DFT results

At the hybrid DFT (HSE06) level, a complex of a lanthanum substitutional on hafnium and a tantalum substitutional on hafnium (La<sub>Hf</sub>–Ta<sub>Hf</sub>) in HfO<sub>2</sub> (Pca2<sub>1</sub>) (remark: some electrons of La_Hf–Ta_Hf(-6) may be the host's own; La_Hf–Ta_Hf(-6) may not be converged; some electrons of Ta_Hf(-5) may be the host's own; Ta_Hf(-5) may not be converged) shows an E<sub>bind</sub> for La<sub>Hf</sub><sup>1-</sup> + Ta<sub>Hf</sub><sup>5-</sup> ⇌ (La<sub>Hf</sub>–Ta<sub>Hf</sub>)<sup>6-</sup> (isolated defects minus complex) of -0.28 eV.
According to hybrid DFT (HSE06), a complex of a calcium substitutional on zirconium and a fluorine interstitial defect (Ca<sub>Zr</sub>–F<sub>i</sub>) in m-ZrO<sub>2</sub> (remark: Ca_Zr–F_i(-1) can rearrange into a lower defect; the host may rearrange around Ca_Zr–F_i(-1); Ca_Zr–F_i can rearrange into a lower defect; the host may rearrange around Ca_Zr(0); the host may rearrange around F_i(0); F_i can rearrange into a lower defect) has an E<sub>bind</sub> for neutral defects (isolated defects minus complex) of 0.68 eV.